Fe4Ge3F24 (No. 148) by r2SCAN+U+rVV10 -> conventional cell volume (hexagonal axes, 93 atoms) 1109 Å³, volume per atom 11.92 Å³